DFT results

ZnIn2Te2S2 [P1] | r²SCAN+rVV10 | me* (DOS) 0.17 m₀ | Nc at 300 K 1.8e+18 cm^-3 | ΔE to next CB 0.98 eV | hole eff. mass 0.48 m₀ | m*_DOS,h 1.1 m₀ | VB effective density of states at 300 K 2.7e+19 cm^-3
Cs3CmSb2O6 [P-3m1] | DFT-r2SCAN | me* (DOS) 3.4 m₀ | Nc at 300 K 1.6e+20 cm^-3 | energy separation to the next conduction band of the same spin 0.00 eV | hole eff. mass 1.6 m₀ | m*_DOS,h 1.6 m₀ | VB effective density of states at 300 K 5.1e+19 cm^-3
K2SnF6 (potassium hexafluorostannate) [P-3m1] | DFT-r2SCAN | me* (DOS) 0.70 m₀ | Nc at 300 K 1.5e+19 cm^-3 | ΔE to next CB 4.41 eV | hole eff. mass 11 m₀ | m*_DOS,h 27 m₀ | VB effective density of states at 300 K 3.4e+21 cm^-3
LiBe2AlS4 [I-42m] | DFT-r2SCAN | me* (DOS) 0.47 m₀ | Nc at 300 K 8.1e+18 cm^-3 | ΔE to next CB 0.00 eV | hole eff. mass 1.0 m₀ | m*_DOS,h 2.8 m₀ | VB effective density of states at 300 K 1.2e+20 cm^-3
AcHSe [P63/mmc] | DFT-r2SCAN | me* (DOS) 0.37 m₀ | Nc at 300 K 5.5e+18 cm^-3 | ΔE to next CB 0.70 eV | hole eff. mass 1.5 m₀ | m*_DOS,h 3.5 m₀ | VB effective density of states at 300 K 1.7e+20 cm^-3
Zn2Rb4Cs2O5 [C2/m] | DFT-r2SCAN | me* (DOS) 0.40 m₀ | Nc at 300 K 6.4e+18 cm^-3 | ΔE to next CB 1.51 eV | hole eff. mass 17 m₀ | m*_DOS,h 15 m₀ | VB effective density of states at 300 K 1.4e+21 cm^-3
C21H18Si [P-1] | r²SCAN+rVV10 | me* (DOS) 4.4 m₀ | Nc at 300 K 2.3e+20 cm^-3 | ΔE to next CB 0.01 eV | hole eff. mass 6.7 m₀ | m*_DOS,h 8.2 m₀ | VB effective density of states at 300 K 5.9e+20 cm^-3
TcSc3K3O8 [R-3m] | DFT-r2SCAN | me* (DOS) 4.7 m₀ | Nc at 300 K 2.5e+20 cm^-3 | energy separation to the next conduction band of the same spin 0.10 eV | hole eff. mass 3.5 m₀ | m*_DOS,h 4.7 m₀ | VB effective density of states at 300 K 2.6e+20 cm^-3
Nb2Mn2Zn2O9 [P-3c1] | r²SCAN+U | me* (DOS) 0.68 m₀ | Nc at 300 K 1.4e+19 cm^-3 | energy separation to the next conduction band of the same spin 0.15 eV | hole eff. mass 3.9 m₀ | m*_DOS,h 5.0 m₀ | VB effective density of states at 300 K 2.8e+20 cm^-3
FeCaSi4O10 [P4/ncc] | r²SCAN+U | me* (DOS) 0.69 m₀ | Nc at 300 K 1.4e+19 cm^-3 | energy separation to the next conduction band of the same spin 0.37 eV | energy separation to the opposite-spin conduction band minimum 0.15 eV | m*_DOS,h 15 m₀ | VB effective density of states at 300 K 1.5e+21 cm^-3
Mg(HSeO3)2·4H2O [C2/c] | r²SCAN+rVV10 | me* (DOS) 6.2 m₀ | Nc at 300 K 3.8e+20 cm^-3 | ΔE to next CB 0.04 eV | hole eff. mass 37 m₀ | m*_DOS,h 27 m₀ | VB effective density of states at 300 K 3.6e+21 cm^-3
CoFr2S2 [Ibam] | r²SCAN+rVV10 | me* (DOS) 6.3 m₀ | Nc at 300 K 3.9e+20 cm^-3 | energy separation to the next conduction band of the same spin 0.00 eV | hole eff. mass 3.9 m₀ | m*_DOS,h 6.8 m₀ | VB effective density of states at 300 K 4.4e+20 cm^-3
Cd2La2SbPO2 [P4mm] | DFT-r2SCAN | me* (DOS) 0.57 m₀ | Nc at 300 K 1.1e+19 cm^-3 | ΔE to next CB 0.00 eV | hole eff. mass 0.38 m₀ | m*_DOS,h 1.8 m₀ | VB effective density of states at 300 K 6e+19 cm^-3
PaON [Pnma] | DFT-r2SCAN | me* (DOS) 5.9 m₀ | Nc at 300 K 3.6e+20 cm^-3 | ΔE to next CB 0.00 eV | hole eff. mass 1.4 m₀ | m*_DOS,h 2.7 m₀ | VB effective density of states at 300 K 1.1e+20 cm^-3
Al4BaO7 [Pnma] | DFT-r2SCAN | me* (DOS) 0.43 m₀ | Nc at 300 K 7.1e+18 cm^-3 | ΔE to next CB 1.02 eV | hole eff. mass 1.9 m₀ | m*_DOS,h 8.1 m₀ | VB effective density of states at 300 K 5.7e+20 cm^-3
Ag3GeF9 [C2/c] | DFT-r2SCAN | me* (DOS) 5.4 m₀ | Nc at 300 K 3.2e+20 cm^-3 | energy separation to the next conduction band of the same spin 0.03 eV | hole eff. mass 11 m₀ | m*_DOS,h 9.4 m₀ | VB effective density of states at 300 K 7.3e+20 cm^-3
Sn2MgCaSe4 [P2/m] | r²SCAN+rVV10 | me* (DOS) 0.31 m₀ | Nc at 300 K 4.3e+18 cm^-3 | ΔE to next CB 0.92 eV | hole eff. mass 0.28 m₀ | m*_DOS,h 0.27 m₀ | VB effective density of states at 300 K 3.5e+18 cm^-3
C16H28MnN10O10 [P-1] | r²SCAN+rVV10 | me* (DOS) 12 m₀ | Nc at 300 K 1.1e+21 cm^-3 | energy separation to the next conduction band of the same spin 0.03 eV | energy separation to the opposite-spin conduction band minimum 0.00 eV | m*_DOS,h 14 m₀ | VB effective density of states at 300 K 1.3e+21 cm^-3
C4H12AlF5N10 [Fdd2] | r²SCAN+rVV10 | me* (DOS) 8.1 m₀ | Nc at 300 K 5.8e+20 cm^-3 | ΔE to next CB 0.00 eV | hole eff. mass 8.1 m₀ | m*_DOS,h 7.9 m₀ | VB effective density of states at 300 K 5.6e+20 cm^-3
TaCs2Br4F2 [C2/m] | r²SCAN+rVV10 | me* (DOS) 9.9 m₀ | Nc at 300 K 7.8e+20 cm^-3 | energy separation to the next conduction band of the same spin 0.00 eV | hole eff. mass 35 m₀ | m*_DOS,h 12 m₀ | VB effective density of states at 300 K 1e+21 cm^-3
Ru3PbNa2O8 [R3m] | DFT-r2SCAN | me* (DOS) 18 m₀ | Nc at 300 K 1.9e+21 cm^-3 | energy separation to the next conduction band of the same spin 0.11 eV | hole eff. mass 0.84 m₀ | m*_DOS,h 0.83 m₀ | VB effective density of states at 300 K 1.9e+19 cm^-3
Mn3K2Te4 [Ibam] | r²SCAN+rVV10 | me* (DOS) 3.1 m₀ | Nc at 300 K 1.4e+20 cm^-3 | energy separation to the next conduction band of the same spin 0.00 eV | hole eff. mass 1.7 m₀ | m*_DOS,h 4.2 m₀ | VB effective density of states at 300 K 2.2e+20 cm^-3
MgV2O4 [C2/c] | r²SCAN+U | me* (DOS) 9.5 m₀ | Nc at 300 K 7.4e+20 cm^-3 | energy separation to the next conduction band of the same spin 0.02 eV | hole eff. mass 5.2 m₀ | m*_DOS,h 4.6 m₀ | VB effective density of states at 300 K 2.4e+20 cm^-3
Sn3Ho2Pb3S12 [Pmc21] | DFT-r2SCAN | me* (DOS) 0.55 m₀ | Nc at 300 K 1e+19 cm^-3 | ΔE to next CB 0.38 eV | hole eff. mass 1.3 m₀ | m*_DOS,h 2.1 m₀ | VB effective density of states at 300 K 7.9e+19 cm^-3
Tb2SiI2 [P-3m1] | r²SCAN+rVV10 | me* (DOS) 1.0 m₀ | Nc at 300 K 2.6e+19 cm^-3 | ΔE to next CB 2.69 eV | hole eff. mass 0.90 m₀ | m*_DOS,h 1.8 m₀ | VB effective density of states at 300 K 6.3e+19 cm^-3
VZrO4 [P2/c] | r²SCAN+U | me* (DOS) 7.7 m₀ | Nc at 300 K 5.4e+20 cm^-3 | energy separation to the next conduction band of the same spin 0.00 eV | hole eff. mass 4.4 m₀ | m*_DOS,h 4.7 m₀ | VB effective density of states at 300 K 2.6e+20 cm^-3
CaPbCr2O8 [P-3m1] | DFT-r2SCAN | me* (DOS) 3.3 m₀ | Nc at 300 K 1.5e+20 cm^-3 | ΔE to next CB 0.00 eV | hole eff. mass 2.8 m₀ | m*_DOS,h 4.2 m₀ | VB effective density of states at 300 K 2.1e+20 cm^-3
Rb3Ru2Cl9 [P63/mmc] | r²SCAN+rVV10 | me* (DOS) 5.4 m₀ | Nc at 300 K 3.2e+20 cm^-3 | ΔE to next CB 0.00 eV | hole eff. mass 5.4 m₀ | m*_DOS,h 7.9 m₀ | VB effective density of states at 300 K 5.5e+20 cm^-3
C12H16Br2CuN2O3 [P-1] | r²SCAN+rVV10 | me* (DOS) 19 m₀ | Nc at 300 K 2e+21 cm^-3 | energy separation to the next conduction band of the same spin 0.00 eV | m*_DOS,h 13 m₀ | VB effective density of states at 300 K 1.1e+21 cm^-3 | E(VB) − E(VB−1) in the spin channel of the valence-band maximum 0.05 eV
2H-AlAuO2 | DFT-r2SCAN | me* (DOS) 0.73 m₀ | Nc at 300 K 1.6e+19 cm^-3 | ΔE to next CB 1.45 eV | hole eff. mass 0.98 m₀ | m*_DOS,h 5.7 m₀ | VB effective density of states at 300 K 3.4e+20 cm^-3
Tm4Te4O26S4 [P-1] | DFT-r2SCAN | me* (DOS) 3.3 m₀ | Nc at 300 K 1.5e+20 cm^-3 | ΔE to next CB 0.57 eV | hole eff. mass 7.2 m₀ | m*_DOS,h 6.7 m₀ | VB effective density of states at 300 K 4.3e+20 cm^-3
RuSrCsCl6 [P312] | r²SCAN+rVV10 | me* (DOS) 15 m₀ | Nc at 300 K 1.5e+21 cm^-3 | energy separation to the next conduction band of the same spin 1.25 eV | hole eff. mass 25 m₀ | m*_DOS,h 17 m₀ | VB effective density of states at 300 K 1.8e+21 cm^-3